{"compound": "α-quartz germanium(IV) oxide", "system": "substitutional Si impurity at the Ge site paired with a H interstitial defect (Si_Ge–H_i)", "method": "HSE06", "remark": "the host may rearrange around Si_Ge–H_i(-1); shallow levels aren't counted", "lowest stable net charge [e]": -1}
{"compound": "low quartz (silicon(IV) oxide)", "system": "O vacancy paired with a H interstitial defect (V_O–H_i)", "method": "HSE06", "remark": "shallow levels aren't counted", "lowest stable net charge [e]": -1}
{"compound": "α-aluminum(III) oxide", "space_group": "R-3c", "system": "substitutional C impurity at the Al site paired with a substitutional Ti impurity at the Al site (C_Al–Ti_Al)", "method": "HSE06", "remark": "C_Al–Ti_Al(-4) has rearranged away from the named sites; the host may rearrange around C_Al–Ti_Al(-4); shallow levels aren't counted", "lowest stable net charge [e]": -4}
{"compound": "wurtzite aluminium nitride", "space_group": "P6_3mc", "system": "substitutional Be impurity at the Al site paired with a substitutional Y impurity at the Al site (Be_Al–Y_Al)", "method": "HSE06", "remark": "shallow levels aren't counted", "lowest stable net charge [e]": -1}